r2SCAN+rVV10 gives P42/mnm RuO2(101) on P63/mmc InSe(0001) a shortest film–substrate distance of 2.78 Å and a dipole-induced potential shift at the interface of 0.426 eV.

r2SCAN+rVV10 predicts that P63/mmc Hf(0001) on R-3m Bi2Se3(0001) has a shortest film–substrate distance of 2.60 Å and a dipole-induced potential shift at the interface of -0.58 eV.

r2SCAN+rVV10 predicts that P63/mmc NiSb(10-10) on P4/nmm NaMgAs(001) has a shortest film–substrate distance of 2.82 Å and a dipole-induced potential shift at the interface of 2.03 eV.

r2SCAN+rVV10 gives the SrSn(010) (Cmcm)/GaPO4(10-10) (P3121) interface, fit 2 a shortest film–substrate distance of 2.42 Å.